Computed values

crystal; space group; functional; result
IrGeAs; P2₁/c, monoclinic; r²SCAN; "plasma frequency 0.41 eV; rms Fermi velocity ⟨v_F²⟩^(1/2) 2.12 ×10⁵ m/s; ρ_0 × λ 683 ×10⁻¹⁶ Ω m²; lowest free-carrier plasma energy 0.35 eV; maximum Drude plasma frequency 0.45 eV; figure of merit ρλ along the optimal transport axis 613 ×10⁻¹⁶ Ω m²"
Ba2TeSe; R-3m; r2SCAN+rVV10; "number of electrons in occupied 5p states per Ba atom 6.0; band center ε_5p − E_VBM of occupied Ba states -12.39 eV; number of electrons in occupied 5s states per Te atom 1.9; band center ε_5s − E_VBM of occupied Te states -9.15 eV; number of electrons in occupied 5p states per Te atom 5.4; band center ε_5p − E_VBM of occupied Te states -0.84 eV"